K2NaAlSb2 in Ibam, No. 72 | r²SCAN+rVV10 | unit cell volume 764.6 Å³ | number of formula units Z 4 | volume per atom 31.86 Å³
CaSnBi2O8 in Cmmm, No. 65 | GGA-PBEsol | unit cell volume (Z = 2) 328.3 Å³ | volume per atom 13.68 Å³
B1 ScN | vdW-DF3-opt2 | unit cell volume 90.08 Å³ | number of formula units Z 4
Si3Ge in P-4m2, No. 115 | GFN1-xTB (tight binding) | unit cell volume 90.22 Å³ | number of formula units Z 1